First-principles data

r²SCAN predicts that Ca3ZnAl4O10 (No. 29) has a highest polar LO phonon frequency of 938 cm-1.
r²SCAN predicts that BaLa2PdO5 (No. 127) has a highest polar LO phonon frequency of 660 cm-1.
r2SCAN+U and HSE06 gives BiMnO(AsO4) (No. 2) a highest polar LO phonon frequency of 870 cm-1.
r2SCAN+U and HSE06 predicts that Gd5V2O12 (No. 5) has a highest polar LO phonon frequency of 775 cm-1.